Simulation summary

[r2SCAN meta-GGA] Rh6CuAl5 (Cmmm), (010) surface: surface energy per unit area = 2.18 J/m2
[r2SCAN+U ΔSCF, scaled to measurement] Ca3Y2Si3O12 (I41/acd): estimated E_abs (Ce³⁺, lowest 4f→5d) = 2.44 eV
[PET-OMat-S (machine-learned potential)] CoNi7 (I4/mmm): V/N = 10.8 Å³ per atom
[DFT (PBEsol)] W6SnPb (Pm-3), 1 + 1 superlattice: D(E) averaged from about 0.4 eV below to about 0.4 eV above EF = 0.537 states/eV per atom, maximum zone-centre phonon frequency ω_max of the modelled cell = 209.3 cm^-1